{"formula": "O₃PbZr", "sg": "R3̄", "xc": "r2SCAN+rVV10", "electron DOS mass mde [mₑ]": 4.1, "conduction band effective density of states Nc at room temperature [cm⁻³]": 2.1e+20, "energy separation to the next conduction band [eV]": 0.35, "mh* [mₑ]": 0.99, "density of states effective mass of holes [mₑ]": 1.0, "hole effective density of states (Nv) at room temperature [cm⁻³]": 2.6e+19}
{"formula": "Bi4As2S3", "sg": "P-3m1", "xc": "r2SCAN+rVV10", "electron DOS mass mde [mₑ]": 0.35, "conduction band effective density of states Nc at room temperature [cm⁻³]": 5.2e+18, "energy separation to the next conduction band [eV]": 0.47, "mh* [mₑ]": 0.42, "density of states effective mass of holes [mₑ]": 2.4, "hole effective density of states (Nv) at room temperature [cm⁻³]": 9.1e+19}
{"formula": "Na₂NiO₈Se₂", "sg": "P1̄", "xc": "r2SCAN+U", "electron DOS mass mde [mₑ]": 0.47, "conduction band effective density of states Nc at room temperature [cm⁻³]": 8.1e+18, "ΔE to next CB (same spin) [eV]": 0.34, "opposite-spin CB edge relative to the overall CB minimum [eV]": 0.04, "mh* [mₑ]": 8.4, "density of states effective mass of holes [mₑ]": 8.9}
{"formula": "Cl₆KMgY", "sg": "P3̄1c", "xc": "r2SCAN+rVV10", "electron DOS mass mde [mₑ]": 7.1, "conduction band effective density of states Nc at room temperature [cm⁻³]": 4.8e+20, "energy separation to the next conduction band [eV]": 0.00, "mh* [mₑ]": 7.4, "density of states effective mass of holes [mₑ]": 13, "hole effective density of states (Nv) at room temperature [cm⁻³]": 1.2e+21}
{"formula": "Br₅ClLi₆", "sg": "C2/m", "xc": "DFT-r2SCAN", "electron DOS mass mde [mₑ]": 0.39, "conduction band effective density of states Nc at room temperature [cm⁻³]": 6e+18, "energy separation to the next conduction band [eV]": 0.47, "mh* [mₑ]": 1.7, "density of states effective mass of holes [mₑ]": 5.6, "hole effective density of states (Nv) at room temperature [cm⁻³]": 3.3e+20}
{"formula": "O₉Sb₂Sr₃Zn", "sg": "P3̄m1", "xc": "DFT-r2SCAN", "electron DOS mass mde [mₑ]": 0.24, "conduction band effective density of states Nc at room temperature [cm⁻³]": 3e+18, "energy separation to the next conduction band [eV]": 4.36, "mh* [mₑ]": 1.8, "density of states effective mass of holes [mₑ]": 6.4, "hole effective density of states (Nv) at room temperature [cm⁻³]": 4.1e+20}
{"formula": "Cs3Y2PuTe6", "sg": "C2/m", "xc": "r2SCAN+rVV10", "electron DOS mass mde [mₑ]": 11, "conduction band effective density of states Nc at room temperature [cm⁻³]": 9.3e+20, "ΔE to next CB (same spin) [eV]": 0.00, "opposite-spin CB edge relative to the overall CB minimum [eV]": 0.60, "mh* [mₑ]": 0.58, "density of states effective mass of holes [mₑ]": 0.49}
{"formula": "NbCoRuSn", "sg": "F-43m", "xc": "DFT-r2SCAN", "electron DOS mass mde [mₑ]": 0.51, "conduction band effective density of states Nc at room temperature [cm⁻³]": 9.2e+18, "ΔE to next CB (same spin) [eV]": 0.36, "opposite-spin CB edge relative to the overall CB minimum [eV]": 0.13, "mh* [mₑ]": 1.4, "density of states effective mass of holes [mₑ]": 6.4}
{"formula": "C17H12FN3OS2", "sg": "P-1", "xc": "r2SCAN+rVV10", "electron DOS mass mde [mₑ]": 11, "conduction band effective density of states Nc at room temperature [cm⁻³]": 8.6e+20, "energy separation to the next conduction band [eV]": 0.08, "mh* [mₑ]": 10, "density of states effective mass of holes [mₑ]": 10, "hole effective density of states (Nv) at room temperature [cm⁻³]": 8.2e+20}
{"formula": "EuGeLi₂S₂Se₂", "sg": "C2", "xc": "DFT-r2SCAN", "electron DOS mass mde [mₑ]": 0.48, "conduction band effective density of states Nc at room temperature [cm⁻³]": 8.3e+18, "ΔE to next CB (same spin) [eV]": 0.73, "density of states effective mass of holes [mₑ]": 49, "hole effective density of states (Nv) at room temperature [cm⁻³]": 8.5e+21, "spacing between the uppermost valence band and the next one of like spin [eV]": 0.00}
{"formula": "Cs₅P₃Si", "sg": "Pnma", "xc": "r2SCAN+rVV10", "electron DOS mass mde [mₑ]": 2.6, "conduction band effective density of states Nc at room temperature [cm⁻³]": 1e+20, "energy separation to the next conduction band [eV]": 0.00, "mh* [mₑ]": 2.9, "density of states effective mass of holes [mₑ]": 4.0, "hole effective density of states (Nv) at room temperature [cm⁻³]": 2e+20}
{"formula": "BrHIPr", "sg": "P3̄m1", "xc": "r2SCAN+rVV10", "electron DOS mass mde [mₑ]": 5.1, "conduction band effective density of states Nc at room temperature [cm⁻³]": 2.9e+20, "energy separation to the next conduction band [eV]": 0.13, "mh* [mₑ]": 1.6, "density of states effective mass of holes [mₑ]": 2.4, "hole effective density of states (Nv) at room temperature [cm⁻³]": 9.5e+19}
{"formula": "C₁₄H₁₉NO₃S", "sg": "P1̄", "xc": "r2SCAN+rVV10", "electron DOS mass mde [mₑ]": 11, "conduction band effective density of states Nc at room temperature [cm⁻³]": 9.3e+20, "energy separation to the next conduction band [eV]": 0.00, "mh* [mₑ]": 7.4, "density of states effective mass of holes [mₑ]": 6.2, "hole effective density of states (Nv) at room temperature [cm⁻³]": 3.9e+20}
{"formula": "Ba₃Ge₂O₈Sr", "sg": "P3̄m1", "xc": "DFT-r2SCAN", "electron DOS mass mde [mₑ]": 0.41, "conduction band effective density of states Nc at room temperature [cm⁻³]": 6.5e+18, "energy separation to the next conduction band [eV]": 0.60, "mh* [mₑ]": 5.9, "density of states effective mass of holes [mₑ]": 9.8, "hole effective density of states (Nv) at room temperature [cm⁻³]": 7.6e+20}
{"formula": "CsRbSiTe₃", "sg": "C2/m", "xc": "r2SCAN+rVV10", "electron DOS mass mde [mₑ]": 1.0, "conduction band effective density of states Nc at room temperature [cm⁻³]": 2.5e+19, "energy separation to the next conduction band [eV]": 1.03, "mh* [mₑ]": 1.5, "density of states effective mass of holes [mₑ]": 1.7, "hole effective density of states (Nv) at room temperature [cm⁻³]": 5.4e+19}
{"formula": "C₂₀H₁₂Cl₂HgN₂", "sg": "P2/c", "xc": "r2SCAN+rVV10", "electron DOS mass mde [mₑ]": 7.1, "conduction band effective density of states Nc at room temperature [cm⁻³]": 4.7e+20, "energy separation to the next conduction band [eV]": 0.00, "mh* [mₑ]": 3.5, "density of states effective mass of holes [mₑ]": 5.2, "hole effective density of states (Nv) at room temperature [cm⁻³]": 3e+20}
{"formula": "Sr2ZnMoO6", "sg": "Fm-3m", "xc": "DFT-r2SCAN", "electron DOS mass mde [mₑ]": 4.3, "conduction band effective density of states Nc at room temperature [cm⁻³]": 2.2e+20, "energy separation to the next conduction band [eV]": 0.49, "mh* [mₑ]": 0.83, "density of states effective mass of holes [mₑ]": 9.0, "hole effective density of states (Nv) at room temperature [cm⁻³]": 6.7e+20}
{"formula": "AlCs₃F₆", "sg": "R3̄", "xc": "DFT-r2SCAN", "electron DOS mass mde [mₑ]": 0.45, "conduction band effective density of states Nc at room temperature [cm⁻³]": 7.5e+18, "energy separation to the next conduction band [eV]": 0.74, "density of states effective mass of holes [mₑ]": 41, "hole effective density of states (Nv) at room temperature [cm⁻³]": 6.6e+21, "energy separation between the two highest valence bands [eV]": 0.00}
{"formula": "K₂S₃Sb₂Te", "sg": "P1", "xc": "r2SCAN+rVV10", "electron DOS mass mde [mₑ]": 1.1, "conduction band effective density of states Nc at room temperature [cm⁻³]": 2.9e+19, "energy separation to the next conduction band [eV]": 0.22, "mh* [mₑ]": 0.80, "density of states effective mass of holes [mₑ]": 1.2, "hole effective density of states (Nv) at room temperature [cm⁻³]": 3.1e+19}
{"formula": "PN2H", "sg": "P2/c", "xc": "DFT-r2SCAN", "electron DOS mass mde [mₑ]": 1.9, "conduction band effective density of states Nc at room temperature [cm⁻³]": 6.6e+19, "energy separation to the next conduction band [eV]": 0.28, "mh* [mₑ]": 3.7, "density of states effective mass of holes [mₑ]": 8.2, "hole effective density of states (Nv) at room temperature [cm⁻³]": 5.9e+20}
{"formula": "K₂O₁₂Te₃Zr", "sg": "R3̄m", "xc": "DFT-r2SCAN", "electron DOS mass mde [mₑ]": 0.48, "conduction band effective density of states Nc at room temperature [cm⁻³]": 8.5e+18, "energy separation to the next conduction band [eV]": 2.86, "mh* [mₑ]": 2.9, "density of states effective mass of holes [mₑ]": 8.2, "hole effective density of states (Nv) at room temperature [cm⁻³]": 5.9e+20}
{"formula": "Ba2SrZr2O7", "sg": "I4/mmm", "xc": "DFT-r2SCAN", "electron DOS mass mde [mₑ]": 1.1, "conduction band effective density of states Nc at room temperature [cm⁻³]": 3e+19, "energy separation to the next conduction band [eV]": 0.13, "mh* [mₑ]": 3.8, "density of states effective mass of holes [mₑ]": 7.2, "hole effective density of states (Nv) at room temperature [cm⁻³]": 4.8e+20}
{"formula": "Sc2NiPtSb2", "sg": "Pm", "xc": "DFT-r2SCAN", "electron DOS mass mde [mₑ]": 1.0, "conduction band effective density of states Nc at room temperature [cm⁻³]": 2.6e+19, "energy separation to the next conduction band [eV]": 0.27, "mh* [mₑ]": 0.41, "density of states effective mass of holes [mₑ]": 0.84, "hole effective density of states (Nv) at room temperature [cm⁻³]": 1.9e+19}
{"formula": "F₇Fe₄O", "sg": "P2₁", "xc": "r2SCAN+U", "electron DOS mass mde [mₑ]": 39, "conduction band effective density of states Nc at room temperature [cm⁻³]": 6e+21, "ΔE to next CB (same spin) [eV]": 0.00, "density of states effective mass of holes [mₑ]": 32, "hole effective density of states (Nv) at room temperature [cm⁻³]": 4.5e+21, "spacing between the uppermost valence band and the next one of like spin [eV]": 0.00}
{"formula": "MoO₅Y₂", "sg": "Pnma", "xc": "r2SCAN+U", "electron DOS mass mde [mₑ]": 2.0, "conduction band effective density of states Nc at room temperature [cm⁻³]": 7.1e+19, "ΔE to next CB (same spin) [eV]": 0.00, "opposite-spin CB edge relative to the overall CB minimum [eV]": 0.14, "mh* [mₑ]": 3.4, "density of states effective mass of holes [mₑ]": 3.1}
{"formula": "C6H6S5", "sg": "P21/c", "xc": "r2SCAN+rVV10", "electron DOS mass mde [mₑ]": 4.5, "conduction band effective density of states Nc at room temperature [cm⁻³]": 2.4e+20, "energy separation to the next conduction band [eV]": 0.00, "mh* [mₑ]": 3.8, "density of states effective mass of holes [mₑ]": 4.7, "hole effective density of states (Nv) at room temperature [cm⁻³]": 2.6e+20}
{"formula": "BrI₃Pb₃S", "sg": "P2₁/m", "xc": "r2SCAN+rVV10", "electron DOS mass mde [mₑ]": 0.52, "conduction band effective density of states Nc at room temperature [cm⁻³]": 9.5e+18, "energy separation to the next conduction band [eV]": 0.33, "mh* [mₑ]": 1.3, "density of states effective mass of holes [mₑ]": 1.2, "hole effective density of states (Nv) at room temperature [cm⁻³]": 3.4e+19}
{"formula": "C13H12ClN3O3S", "sg": "P-1", "xc": "r2SCAN+rVV10", "electron DOS mass mde [mₑ]": 7.1, "conduction band effective density of states Nc at room temperature [cm⁻³]": 4.7e+20, "energy separation to the next conduction band [eV]": 0.08, "mh* [mₑ]": 34, "density of states effective mass of holes [mₑ]": 16, "hole effective density of states (Nv) at room temperature [cm⁻³]": 1.6e+21}
{"formula": "Se₂Sr", "sg": "I4/mcm", "xc": "r2SCAN+rVV10", "electron DOS mass mde [mₑ]": 1.8, "conduction band effective density of states Nc at room temperature [cm⁻³]": 6.2e+19, "energy separation to the next conduction band [eV]": 0.73, "mh* [mₑ]": 0.48, "density of states effective mass of holes [mₑ]": 0.61, "hole effective density of states (Nv) at room temperature [cm⁻³]": 1.2e+19}
{"formula": "AgF₃Mg", "sg": "R3̄", "xc": "DFT-r2SCAN", "electron DOS mass mde [mₑ]": 0.58, "conduction band effective density of states Nc at room temperature [cm⁻³]": 1.1e+19, "mh* [mₑ]": 6.8, "density of states effective mass of holes [mₑ]": 18, "hole effective density of states (Nv) at room temperature [cm⁻³]": 2e+21, "energy separation between the two highest valence bands [eV]": 0.00}
{"formula": "Br₃CeY", "sg": "C2/m", "xc": "r2SCAN+rVV10", "electron DOS mass mde [mₑ]": 17, "conduction band effective density of states Nc at room temperature [cm⁻³]": 1.7e+21, "ΔE to next CB (same spin) [eV]": 0.00, "mh* [mₑ]": 3.2, "density of states effective mass of holes [mₑ]": 5.6, "hole effective density of states (Nv) at room temperature [cm⁻³]": 3.3e+20}
{"formula": "luzonite AlAs₄Ga₃", "xc": "DFT-r2SCAN", "electron DOS mass mde [mₑ]": 0.088, "conduction band effective density of states Nc at room temperature [cm⁻³]": 6.6e+17, "energy separation to the next conduction band [eV]": 0.41, "mh* [mₑ]": 0.40, "density of states effective mass of holes [mₑ]": 1.4, "hole effective density of states (Nv) at room temperature [cm⁻³]": 4.4e+19}